Simulation summary

Q: What does r2SCAN+rVV10 give for carbon (C) (Immm, #71)?
A: The cell volume V (120 atoms) is 1230 Å³.

Q: What does PBE+U give for LiPdMnF6 (P42nm, #102)?
A: The conventional cell volume (18 atoms) is 225.5 Å³.

Q: What does r2SCAN give for CdZn4S4Te (R3m, #160)?
A: The unit cell volume (hexagonal axes) is 672.3 Å³ and the number of atoms in the cell is 30.

Q: What does r2SCAN give for samarium vanadate (SmVO4) (I41/a, #88)?
A: The unit cell volume is 298.1 Å³ and the number of formula units Z is 4.

Q: What does MACE-MPA-0 (machine-learned potential) give for SrSc2NbO6 (R32, #155)?
A: The cell volume V (hexagonal axes) is 392.3 Å³, the number of atoms in the cell is 30 and the volume per atom is 13.08 Å³.

Q: What does r2SCAN+rVV10 give for InZrBr5 (C2/c, #15)?
A: The volume of the unit cell is 902.2 Å³, the number of formula units Z is 4 and the volume per atom is 32.22 Å³.

Task: estimate the PET-MAD-S 1.6 (machine-learned potential) result for Sc6AlIn3N10 (Pm, #6).
Answer: cell volume V 227.3 Å³, number of formula units Z 1 and volume per atom 11.37 Å³

Q: What does PBEsol give for GdZn2Al2 (I4/mmm)?
A: The conventional cell volume (10 atoms) is 180.6 Å³.

Q: What does r2SCAN give for WGa (Cmce)?
A: The unit-cell volume (Z = 72) is 2464 Å³.

Task: estimate the r2SCAN result for Nb2Pd (Fmmm, #69).
Answer: cell volume 201.2 Å³, number of formula units Z 4 and volume per atom 16.77 Å³

Task: estimate the r2SCAN+rVV10 result for PtAu2S4 (Fmmm).
Answer: unit cell volume 749.0 Å³ and number of formula units Z 4

Task: estimate the PBE+D3(BJ) result for HfSeTe (P3m1, #156).
Answer: cell volume V (3 atoms) 79.41 Å³

Task: estimate the r2SCAN result for Hf3O4H4 (Pmmn, #59).
Answer: unit cell volume 197.1 Å³, number of atoms in the cell 22 and volume per atom 8.960 Å³

Q: What does r2SCAN give for Ti4Fe2As3 (Amm2, #38)?
A: The cell volume (Z = 2) is 263.3 Å³.

Q: What does PBEsol give for LiPdH2 (P4/mmm, #123)?
A: The unit cell volume (4 atoms) is 30.60 Å³.

Q: What does PET-OMAD-S (machine-learned potential) give for ScZrGe (P4/nmm, #129)?
A: The conventional cell volume (6 atoms) is 120.7 Å³.

Q: What does PBEsol give for SrAuSi3 (I4mm, #107)?
A: The unit cell volume is 189.9 Å³ and the number of atoms in the cell is 10.

Task: estimate the r2SCAN result for Tl2CoF4 (I4/mmm).
Answer: cell volume V (Z = 2) 234.8 Å³

Task: estimate the rVV10 result for Ta4Te5S3 (Cm, #8).
Answer: volume of the conventional unit cell 609.0 Å³, number of formula units Z 2 and volume per atom 25.37 Å³

Q: What does MACE-MPA-0+D3(BJ) (machine-learned potential) give for half-Heusler ZrPdGe (F-43m, #216)?
A: The unit-cell volume (Z = 4) is 226.6 Å³ and the volume per atom is 18.88 Å³.

Q: What does r2SCAN+rVV10 give for C16H13ClO2 (P1, #1)?
A: The unit-cell volume (64 atoms) is 631.7 Å³.

Task: estimate the r2SCAN result for Cu13SnVAs2S16 (Cc, #9).
Answer: unit-cell volume (132 atoms) 2381 Å³

Task: estimate the r2SCAN+rVV10 result for Cs2Li3Br5 (C2/m, #12).
Answer: volume of the unit cell (20 atoms) 607.0 Å³ and volume per atom 30.35 Å³

Task: estimate the PET-MAD-S 1.6 (machine-learned potential) result for K2TeCl4Br2 (I4/mmm, #139).
Answer: conventional cell volume (18 atoms) 555.9 Å³

Q: What does r2SCAN give for Pd4Pt4Cu (I4/mmm, #139)?
A: The unit cell volume (18 atoms) is 265.3 Å³.

Task: estimate the r2SCAN result for Ti2Ni2Cu2GaAl (P-4m2, #115).
Answer: conventional cell volume (8 atoms) 102.7 Å³

Q: What does r2SCAN+D3(BJ) give for As2SSe2 (C2/m, #12)?
A: The volume of the conventional unit cell (Z = 4) is 470.2 Å³.

Task: estimate the r2SCAN result for Ti5SnP6 (C2/m, #12).
Answer: unit-cell volume (Z = 2) 396.9 Å³

Q: What does PET-OMat-S+D3(BJ) (machine-learned potential) give for ScAuSi (F-43m, #216)?
A: The unit cell volume is 229.6 Å³ and the number of formula units Z is 4.

Q: What does r2SCAN give for Nb3Al2C (P4132, #213)?
A: The unit cell volume (24 atoms) is 357.1 Å³.

Task: estimate the HSE06 result for Y5ScN6 (C2/m, #12).
Answer: volume of the unit cell (Z = 2) 336.2 Å³

Q: What does SevenNet-l3i5 (machine-learned potential) give for LuYAl2O6 (Imm2, #44)?
A: The unit cell volume is 205.6 Å³ and the number of formula units Z is 2.